Simulation summary

Calculations on monoclinic Ca2TaMoO6 in P2_1/m with hybrid DFT (HSE06) yield a magnetic moment of 0.00 μB/formula unit.
With DFT (r2SCAN), we obtain for monoclinic Sc5AsTe5 in C2/m a magnetic moment of 0.00 μB/formula unit.
With r²SCANh, we obtain for orthorhombic Li2ZnSi2Te2Se4 in Fdd2 a magnetic moment of 0.00 μB/formula unit.
Calculations on trigonal Tl3Zn2NiF9 in P-3m1 with r²SCAN+U yield a magnetic moment of 0.00 μB/formula unit.
With PBE+U, we obtain for monoclinic Na5AgMn3O6 in C2/c a magnetic moment of 0.00 μB/formula unit.
With DFT (r2SCAN), we obtain for Rb2UTiO6 in Amm2 a magnetic moment of 0.00 μB/formula unit.
Calculations on monoclinic Na3Cd2PtO6 in C2/m with DFT (r2SCAN) yield a magnetic moment of 1.00 μB/formula unit.
With DFT (r2SCAN), we obtain for orthorhombic NaYTiO4 in Pnma a magnetic moment of 0.00 μB/formula unit.
With DFT (r2SCAN), we obtain for Y3Mg2Pd3 in P63/mcm a magnetic moment of 0.00 μB/formula unit.
With HSEsol, we obtain for monoclinic K2Cd3SnP4 in Cm a magnetic moment of 0.00 μB/formula unit.
With DFT (r2SCAN), we obtain for δ-LiV2O5 in Cmcm a magnetic moment of 0.00 μB/formula unit.
Calculations on tetragonal Pd5InP in P4/mmm with DFT (PBEsol) yield a magnetic moment of 0.00 μB/formula unit.
With DFT (PBE), we obtain for rhombohedral RbNdTe2 in R-3m (remark: 4f moments left out) a magnetic moment of 0.00 μB/formula unit.
Calculations on C14 Laves phase Mo2Ni3Si with DFT (r2SCAN) (remark: the magnetic order is undecided) yield a magnetic moment of 1.45 μB/formula unit.
With DFT (PBEsol), we obtain for tetragonal Ba2La5As2Se3S2 in I4/mmm a magnetic moment of 0.00 μB/formula unit.
Calculations on Pb2GeSe4 in Ama2 with HSEsol yield a magnetic moment of 0.00 μB/formula unit.